Computed values

| Formula | Space group | System | Theory | Remark | Surface energy σ [J m-2] |
|---|---|---|---|---|---|
| (100)-oriented Au1 Pd1 Pt1 Ti1 surface | I-4m2 | 5.9 Å slab | HSE06 | doubtful: it includes the strain energy of another functional's geometry | 2.04 |
| (10-11)-oriented Ag1 Mg4 Pt2 surface | R-3m | 11.5 Å slab | r2SCAN+SOC | doubtful: it includes the strain energy of another functional's geometry | 1.29 |
| (3-1-21)-oriented Mn2 O4 Si1 surface | R-3 | - | r²SCAN | perhaps lowered by a distortion | 1.16 |
| (110)-oriented Na1 Nd1 O12 Sr2 Ti4 surface | P-42m | - | r2SCAN+rVV10 | - | 1.40 |
| K2NaAs | P63/mmc | (10-10) surface | r2SCAN+rVV10 | - | 0.32 |
| (0001)-oriented La2 Pd6 Zn1 surface | P-3m1 | 11.7 Å slab | rev-vdW-DF2 | doubtful: it includes the strain energy of another functional's geometry | 1.18 |
| (110)-oriented Br6 Li2 U1 surface | C2/m | 11.3 Å slab | N12 | doubtful: it includes the strain energy of another functional's geometry | -0.07 |
| (101)-oriented Al2 Ca1 O4 surface | P21/m | - | r2SCAN+rVV10 | - | 1.39 |